Simulation summary

MoPt2-type WPt₂ by DFT-r2SCAN → volume of the unit cell 90.90 Å³, number of formula units Z 2
α-P4S4 in C2/c by r2SCAN+rVV10 → volume of the conventional unit cell 741.8 Å³, number of formula units Z 4, volume per atom 23.18 Å³
Co-Pt-Ni compound CoPt₂Ni in P4/mmm by MACE-MPA-0 (machine-learned potential) → conventional cell volume (Z = 1) 54.09 Å³, volume per atom 13.52 Å³
yttrium lead tin oxide (Y₂PbSnO₆) in R3̄ by DFT-PBEsol → conventional cell volume (hexagonal axes) 458.0 Å³, number of formula units Z 3
Zr3Co3Zn2Hg in Amm2 by DFT-PBEsol → unit-cell volume 557.9 Å³, number of atoms in the cell 36, volume per atom 15.50 Å³
Ba2TiSnO6 in Fm-3m by r2SCANh → unit-cell volume (40 atoms) 531.2 Å³
tin silicide (Sn₅Si₃) in P4̄3m by PET-OMat-S (machine-learned potential) → cell volume V 240.4 Å³, number of formula units Z 1
Ca-Mo-Cu compound Ca₂MoCu in Cmcm by DFT-r2SCAN → cell volume 4314 Å³, number of formula units Z 40
RbAlPH in P6₃mc by PET-OMAD-S (machine-learned potential) → unit cell volume (Z = 2) 170.0 Å³
Cd₄S₂SeTe in P3m1 by DFT-r2SCAN → unit-cell volume (8 atoms) 228.8 Å³, volume per atom 28.60 Å³
Nb2Si2C3 in I4/mmm by DFT-PBE → volume of the conventional unit cell (14 atoms) 162.1 Å³
calcium bismuth iridium oxide (Ca₂BiIrO₆) in R3̄ by DFT-r2SCAN → unit cell volume (hexagonal axes, Z = 3) 405.6 Å³, volume per atom 13.52 Å³
green phase BaYb₂CuO₅ by HSE06+D3 → conventional cell volume (36 atoms) 461.9 Å³
Sc-Pd-Li compound ScPd₂Li in Fm3̄m by PET-MAD-S 1.6 (machine-learned potential) → unit-cell volume (16 atoms) 252.2 Å³
KGaBiSb3 in Pnma by r2SCAN+rVV10 → unit cell volume 793.9 Å³, number of formula units Z 4, volume per atom 33.08 Å³
vacancy-ordered double perovskite cesium tellurium bromide by DFT-PBEsol → conventional cell volume (36 atoms) 1284 Å³
Nb-Co-Cu-Al compound NbCoCuAl in F4̄3m by PET-OMAD-S (machine-learned potential) → volume of the unit cell (16 atoms) 211.2 Å³
gallium aluminum arsenide (GaAl₂As₃) in P6₃mc by PET-OMat-S (machine-learned potential) → unit cell volume (12 atoms) 283.5 Å³, volume per atom 23.63 Å³
AlB₃N₃As in Pm by DFT-r2SCAN → volume of the conventional unit cell 80.18 Å³, number of formula units Z 1, volume per atom 10.02 Å³
Ta-Co-Al compound TaCo₂Al₅ in I4/mmm by MS-PBEl → unit cell volume 217.8 Å³, number of formula units Z 2, volume per atom 13.62 Å³
chromium cobalt boride (CrCoB₈) in C2/m by DFT-PBE → volume of the conventional unit cell (Z = 2) 148.7 Å³
Ir-Pt-Au compound IrPt₂Au in R3̄m by DFT-r2SCAN → unit-cell volume (hexagonal axes) 186.4 Å³, number of formula units Z 3, volume per atom 15.53 Å³
Ba-Mg-Ga compound BaMgGa in Pnma by DFT-r2SCAN → cell volume (12 atoms) 355.1 Å³, volume per atom 29.59 Å³
cadmium tin zinc oxide (CdSnZn₂O₄) in P2/m by DFT-r2SCAN → cell volume (8 atoms) 97.19 Å³
rubidium sodium magnesium oxide (RbNaMgO₂) in C2/c by SevenNet-l3i5 (machine-learned potential) → cell volume V (Z = 4) 331.0 Å³
titanium oxide (Ti₆O) in Cmmm by WC → cell volume V (Z = 2) 204.7 Å³
WHfS2Te2 in P-3m1 by rev-vdW-DF2 → volume of the unit cell 267.4 Å³, number of atoms in the cell 12
Ta3Mo2Ir in Cmmm by DFT-r2SCAN → volume of the unit cell 196.9 Å³, number of atoms in the cell 12
cesium lanthanum lutetium sulfide (Cs₃LaLu₂S₆) in Cm by DFT-r2SCAN → conventional cell volume 708.8 Å³, number of formula units Z 2
barium magnesium aluminum arsenide (Ba₂MgAl₂As₄) in C2/m by DFT-r2SCAN → volume of the unit cell (18 atoms) 463.0 Å³
potassium strontium oxide (K₅Sr₂O₂) in P4/mmm by DFT-r2SCAN → unit cell volume 1368 Å³, number of atoms in the cell 27
HfZr₂TiMo₂O₁₂ in P1 by DFT-PBEsol → unit cell volume (18 atoms) 193.4 Å³